Q: What does LDA give for 3R-MoSeS (R3m)?
A: The volume of the conventional unit cell (hexagonal axes) is 161.2 Å³ and the number of atoms in the cell is 9.

Task: estimate the r²SCAN result for MgRhPdZn (F-43m).
Answer: volume of the conventional unit cell (16 atoms) 227.1 Å³ and volume per atom 14.19 Å³